Calculated properties

| compound | space group | functional | energy above hull [meV/atom] | cohesive energy [eV/atom] | density [g/cm³] | formation energy with spin-orbit coupling [eV/atom] | experiment |
|---|---|---|---|---|---|---|---|
| PtGeSe | #198 | r²SCAN | 22 | 4.62 | 10.34 | -0.581 | PtGeSe (orthorhombic, Pca21): density 10.52 g/cm³ (X-ray density) |
| BaAc2NpN5 | Immm | r²SCAN | 69 | 5.39 | 8.94 | -1.278 | - |